Calculated properties

## La8MgGa2 (space group Immm)
DFT-r2SCAN results
ΔE_hull: 73 meV/atom
cohesive energy of the solid: 3.76 eV atom⁻¹
DOS(EF): 1.22 per eV per atom
bare electronic specific heat coefficient γ: 31.6 mJ/(mol K²)
density: 6.09 g/cm^3

## Ti6Co2Pd (space group Immm)
DFT-r2SCAN results
ΔE_hull: 106 meV/atom
cohesive energy of the solid: 4.86 eV atom⁻¹
DOS(EF): 0.91 per eV per atom
bare electronic specific heat coefficient γ: 19.35 mJ/(mol K²)
density: 6.11 g/cm^3

## YMn2Ga2C (space group P4/mmm)
PBEsol+DMFT results
coefficient of the T-linear term in the electronic heat capacity: 51.210 mJ/(mol K²)

## YMg14Si (space group Amm2)
DFT-r2SCAN results
ΔE_hull: 110 meV/atom
cohesive energy of the solid: 2.06 eV atom⁻¹
DOS(EF): 0.39 per eV per atom
bare electronic specific heat coefficient γ: 14.9 mJ/(mol K²)
density: 2.11 g/cm^3